We ran r2SCAN on tetragonal HoB₂C₂ in P4/mbm and found that its spectral position of the reflectivity minimum is 440 nm and its minimum reflectance of the dip is 21 %.

We ran r2SCAN+U on cubic Bi₂Co₂O₇ in Fd-3m and found that its spectral position of the reflectivity minimum is 520 nm and its minimum reflectance of the dip is 19 %.

We ran r2SCAN on hexagonal Ti₆Ge₂Sb in P-62m and found that its spectral position of the reflectivity minimum is 530 nm and its minimum reflectance of the dip is 39 %.

When TiTa3 in P4/mmm is calculated with r2SCAN, the spectral position of the reflectivity minimum is 530 nm and the minimum reflectance of the dip is 35 %.

We ran r2SCAN on tetragonal YTiRu₂ in P4/mmm and found that its spectral position of the reflectivity minimum is 450 nm and its minimum reflectance of the dip is 50 %.

We ran r2SCAN on monoclinic La₄COS₂ in P2/m and found that its spectral position of the reflectivity minimum is 540 nm and its minimum reflectance of the dip is 17 %.

We ran r2SCAN on SrPdP in P213 and found that its spectral position of the reflectivity minimum is 480 nm and its minimum reflectance of the dip is 33 %.

When hexagonal ZrCuAuAl in P6₃mc is calculated with r2SCAN, the spectral position of the reflectivity minimum is 650 nm and the minimum reflectance of the dip is 47 %.

When tetragonal MgHfZn₂ in P4/mmm is calculated with r2SCAN, the spectral position of the reflectivity minimum is 520 nm and the minimum reflectance of the dip is 48 %.

When rhombohedral Rb₈PaO₆ in R-3 is calculated with r2SCAN+rVV10, the spectral position of the reflectivity minimum is 420 nm and the minimum reflectance of the dip is 4 %.

We ran r2SCAN on tetragonal BaAuInGe₂ in I4mm and found that its spectral position of the reflectivity minimum is 430 nm and its minimum reflectance of the dip is 45 %.

When MnPdAuAl in F-43m is calculated with r2SCAN, the spectral position of the reflectivity minimum is 450 nm and the minimum reflectance of the dip is 32 %.

We ran r2SCAN on tetragonal TaRh₂ in I4₁/amd and found that its spectral position of the reflectivity minimum is 480 nm and its minimum reflectance of the dip is 58 %.

We ran r2SCAN on CrCoRh4Ga2 in P4/mmm and found that its spectral position of the reflectivity minimum is 420 nm and its minimum reflectance of the dip is 49 %.

We ran r2SCAN on tetragonal V₂MnFe in P4/mmm and found that its spectral position of the reflectivity minimum is 580 nm and its minimum reflectance of the dip is 47 %.

We ran r2SCAN on La3Ga2Ge4 in C2/m and found that its spectral position of the reflectivity minimum is 460 nm and its minimum reflectance of the dip is 45 %.

We ran r2SCAN on digenite (Cu₉S₅) and found that its spectral position of the reflectivity minimum is 440 nm and its minimum reflectance of the dip is 27 %.

We ran r2SCAN+rVV10 on cubic AuBi in Fm-3m and found that its spectral position of the reflectivity minimum is 710 nm and its minimum reflectance of the dip is 74 %.

When trigonal Ba₂CuPtO₆ in P-3m1 is calculated with r2SCAN+U, the spectral position of the reflectivity minimum is 390 nm and the minimum reflectance of the dip is 12 %.

We ran r2SCAN on monoclinic ZrGa₂Al₃ in C2/c and found that its spectral position of the reflectivity minimum is 620 nm and its minimum reflectance of the dip is 61 %.

We ran r2SCAN on monoclinic La₅B₂N₆ in C2/m and found that its spectral position of the reflectivity minimum is 640 nm and its minimum reflectance of the dip is 21 %.

When trigonal La₃SeS₂ in P-3m1 is calculated with r2SCAN+rVV10, the spectral position of the reflectivity minimum is 520 nm and the minimum reflectance of the dip is 17 %.

When rhombohedral ZrNi₄Ga₂Al in R-3m is calculated with r2SCAN, the spectral position of the reflectivity minimum is 420 nm and the minimum reflectance of the dip is 37 %.

We ran r2SCAN on monoclinic Ca₂BiPdO₆ in P2₁/c and found that its spectral position of the reflectivity minimum is 610 nm and its minimum reflectance of the dip is 22 %.